Computed values

Crystal, Symmetry, Theory, Result
RuAl2, "I4/mmm, no. 139", SCAN, unit cell volume 81.92 Å³; number of atoms in the cell 6
SrLa2NiTe5, "P2_1/m, no. 11", r²SCAN, unit cell volume 543.2 Å³; number of formula units Z 2
C13H20Cl2N2Ru, "Cc, no. 9", r²SCAN+rVV10, unit cell volume (152 atoms) 1429 Å³
VWMo2S6Se2, "P1, no. 1", rVV10, unit cell volume (12 atoms) 227.1 Å³; volume per atom 18.92 Å³
Ga2Al2PAs3, "Amm2, no. 38", PBEsol, unit cell volume (16 atoms) 353.8 Å³; volume per atom 22.11 Å³
PdHfO4, Cmmm, r²SCAN, unit cell volume (Z = 2) 139.4 Å³
CuZnMnGaO4, "I-4, no. 82", r²SCAN+U, unit cell volume 194.9 Å³; number of formula units Z 2; volume per atom 12.18 Å³
Be2Si3CN4, P21, HSE06, unit cell volume 521.4 Å³; number of atoms in the cell 60
CaGeN2, "I-42d, no. 122", PBEsol, unit cell volume (Z = 4) 208.3 Å³; volume per atom 13.02 Å³
V2PtS4Se2, C2/m, HSE06+D3(BJ), unit cell volume 315.2 Å³; number of atoms in the cell 18; volume per atom 17.51 Å³
InB5N6, P-6m2, PBE+D3(BJ), unit cell volume 134.3 Å³; number of atoms in the cell 12
Na2LiN9, "C2/m, no. 12", PBEsol+D3(BJ)-ATM, unit cell volume 301.3 Å³; number of atoms in the cell 24
Cu2SSe, "P3m1, no. 156", MACE-MPA-0 (machine-learned potential), unit cell volume 224.5 Å³; number of formula units Z 3; volume per atom 18.70 Å³
SrP, "P-62m, no. 189", r²SCAN, unit cell volume 341.9 Å³; number of atoms in the cell 12
Cs2Au2CdAs2, "C2/m, no. 12", r²SCAN, unit cell volume (Z = 2) 556.8 Å³; volume per atom 39.77 Å³
InSnO3F, Amm2, r²SCAN+rVV10, unit cell volume (Z = 2) 153.6 Å³